Calculated properties

Calculations on AlV8 in C2/m, monoclinic with PBEsol yield a cell volume of 238.4 Å³, a number of formula units Z of 2 and a volume per atom of 13.24 Å³. With r²SCAN, we obtain for SY2 in R-3m, rhombohedral a cell volume (hexagonal axes, Z = 3) of 233.9 Å³. With LDA, we obtain for Al6AsP5 in Cm, monoclinic a cell volume of 490.8 Å³ and a number of atoms in the cell of 24. With r2SCAN+rVV10, we obtain for Cd2Sn2Sb3P in C2 a cell volume of 509.3 Å³ and a number of formula units Z of 2. Calculations on HfZrO2 in P-6 with r²SCAN yield a cell volume (12 atoms) of 151.4 Å³. Calculations on AsGa2In3Sb4 in R3m, rhombohedral with PET-MAD-S 1.6 (machine-learned potential) yield a cell volume (hexagonal axes) of 936.5 Å³ and a number of formula units Z of 3. With rVV10, we obtain for ReCu2Cl6 in R-3 (remark: not the ground state) a cell volume (hexagonal axes, Z = 3) of 590.5 Å³ and a volume per atom of 21.87 Å³. With r²SCAN, we obtain for InVO4 in I-4 a cell volume of 273.1 Å³ and a number of formula units Z of 2. With r2SCAN+rVV10, we obtain for BaCeK2S4 in Imma, orthorhombic a cell volume of 937.9 Å³ and a number of atoms in the cell of 32. With r²SCAN, we obtain for CaPdGaGe2 in I-4m2 a cell volume (Z = 2) of 190.1 Å³. Calculations on C6H20N6O8Pt in P-1, triclinic with r2SCAN+rVV10 yield a cell volume of 367.4 Å³ and a number of atoms in the cell of 41. Calculations on FeNi4 in Immm, orthorhombic with PET-OMat-S (machine-learned potential) yield a cell volume of 109.5 Å³, a number of formula units Z of 2 and a volume per atom of 10.95 Å³. Calculations on Br2CsH in I4/mcm, tetragonal with r2SCAN+rVV10 yield a cell volume of 533.8 Å³, a number of formula units Z of 4 and a volume per atom of 33.36 Å³. Calculations on AlCs2H6K in Fm-3m, cubic with r²SCAN yield a cell volume (Z = 4) of 691.2 Å³ and a volume per atom of 17.28 Å³. With PBEsol, we obtain for C2NbTi in R-3m, rhombohedral a cell volume (hexagonal axes) of 125.6 Å³ and a number of atoms in the cell of 12. With PBEsol, we obtain for Hf5NbC3 in P31m a cell volume (9 atoms) of 140.2 Å³. Calculations on AlNaTe2 in P3m1, trigonal with PBEsol yield a cell volume (4 atoms) of 137.2 Å³. Calculations on C3OSc3Zr in Pm-3m, cubic with r²SCAN yield a cell volume (Z = 1) of 99.28 Å³. With r2SCAN+U, we obtain for NiO6Pt3 in Cmmm, orthorhombic a cell volume of 223.2 Å³ and a number of atoms in the cell of 20. Calculations on La2S6Tl3Tm in C2/m, monoclinic with r2SCAN+rVV10 yield a cell volume of 660.2 Å³ and a number of atoms in the cell of 24. Calculations on Ir3Ag2Cu2 in I4mm with optB88-vdW yield a cell volume (14 atoms) of 206.1 Å³ and a volume per atom of 14.72 Å³. Calculations on Co2F8MgSr in P2/m, monoclinic with r2SCAN+U yield a cell volume (Z = 1) of 156.7 Å³. Calculations on Be3HgMgTe6Zn in Cm, monoclinic with HSE06 yield a cell volume (Z = 4) of 1309 Å³. Calculations on AlHfLiPt in F-43m, cubic with PBEsol yield a cell volume of 244.8 Å³ and a number of formula units Z of 4. Calculations on Ag6F18TiV2 in P1, triclinic with PBE+U yield a cell volume of 443.3 Å³ and a number of atoms in the cell of 27. Calculations on RbTe2Y in R-3m, rhombohedral with HSE06 yield a cell volume (hexagonal axes) of 449.5 Å³ and a number of atoms in the cell of 12. With r²SCAN, we obtain for AsBiO3 in P2_1/c, monoclinic a cell volume (Z = 4) of 312.6 Å³. With r²SCAN, we obtain for Mn6PtGa in P4/mmm a cell volume (8 atoms) of 116.3 Å³. Calculations on BiSb3Se4Te2 in Cm, monoclinic with rVV10 yield a cell volume (20 atoms) of 611.3 Å³. Calculations on BaSr2Cd4 in Immm with r²SCAN yield a cell volume of 484.8 Å³ and a number of atoms in the cell of 14. With PBEsol, we obtain for Sc12Ir2TeSe3 in P-6 a cell volume of 358.6 Å³ and a number of formula units Z of 1. Calculations on LaMnSi in P4/nmm with PBEsol yield a cell volume (Z = 2) of 118.8 Å³.